Computed values

Crystal	Space group	Method	Result
Cd$_{3}$HgSeTe$_{3}$	Amm2	GGA-PBEsol	unit cell volume 422.3 Å³; number of formula units Z 2
HgSnAsSb	R3m	r2SCAN+D3(BJ)	unit cell volume (hexagonal axes) 375.1 Å³; number of atoms in the cell 12
Cd$_{7}$S$_{4}$Se$_{3}$	R3m	r2SCAN+D4	unit cell volume (hexagonal axes, 42 atoms) 1114 Å³
Ni$_{2}$AuSi$_{4}$	R-3m	r²SCAN	volume of the unit cell (hexagonal axes, Z = 3) 294.0 Å³; volume per atom 14.00 Å³
Al$_{6}$P$_{5}$As	C222	GGA-PBEsol	cell volume 501.8 Å³; number of formula units Z 2
YRh$_{3}$P	I4mm	r²SCAN	volume of the conventional unit cell 163.4 Å³; number of formula units Z 2
Ag$_{3}$TaSSe$_{3}$	R3m	r²SCAN	volume of the unit cell (hexagonal axes) 710.8 Å³; number of formula units Z 3
TaCo6Ti5	Cmmm	r2SCAN+rVV10	conventional cell volume 321.5 Å³; number of formula units Z 2; volume per atom 13.40 Å³
FrAc$_{2}$SbTe$_{2}$	P-3m1	r2SCAN+D4	volume of the unit cell (Z = 1) 263.7 Å³
TiCuSiH	P4/nmm	r²SCAN	unit cell volume (8 atoms) 84.40 Å³; volume per atom 10.55 Å³
stannite CZGS	I-42m	r2SCANh	conventional cell volume 296.4 Å³; number of atoms in the cell 16
Hf2Se3	C2/m	mBEEF	unit cell volume (20 atoms) 445.2 Å³; volume per atom 22.26 Å³
Ga$_{6}$AlP$_{3}$Sb$_{4}$	R3m	PET-OMAD-S (machine-learned potential)	conventional cell volume (hexagonal axes) 1042 Å³; number of formula units Z 3
Pb$_{2}$SnSe$_{3}$	Fmmm	GGA-PBEsol	cell volume V 664.8 Å³; number of atoms in the cell 24
BaY$_{3}$Te$_{4}$	R-3m	r2SCAN+rVV10	volume of the unit cell (hexagonal axes, Z = 3) 772.3 Å³; volume per atom 32.18 Å³
A15 Mo$_{3}$Sn	Pm-3n	r2SCAN+rVV10	volume of the conventional unit cell (Z = 2) 131.0 Å³
Au$_{2}$Cu$_{2}$Sn	I4mm	MACE-MPA-0 (machine-learned potential)	volume of the conventional unit cell 169.3 Å³; number of formula units Z 2
TaW$_{2}$MoN$_{4}$	P3m1	PET-OMAD-S (machine-learned potential)	unit-cell volume (Z = 1) 95.22 Å³
Mg$_{3}$HfZr$_{2}$Ir$_{3}$Al$_{3}$	Imm2	PET-OMAD-S (machine-learned potential)	cell volume 393.4 Å³; number of atoms in the cell 24
GaBNAs	P3m1	GGA-PBEsol	unit-cell volume 50.69 Å³; number of formula units Z 1
Nb$_{2}$HgZn$_{2}$Al$_{2}$Si$_{2}$	Amm2	r²SCAN	unit cell volume 2364 Å³; number of formula units Z 16
Zr$_{2}$Ti$_{2}$CrN$_{5}$	Immm	GGA-PBEsol	volume of the conventional unit cell 206.0 Å³; number of formula units Z 2
GaAl3P2N6	P3m1	PET-MAD-S 1.6 (machine-learned potential)	unit cell volume 130.0 Å³; number of atoms in the cell 12; volume per atom 10.83 Å³
Li$_{5}$Cu$_{3}$Re$_{8}$O$_{32}$	P3	HSE	cell volume V (Z = 1) 1799 Å³; volume per atom 37.47 Å³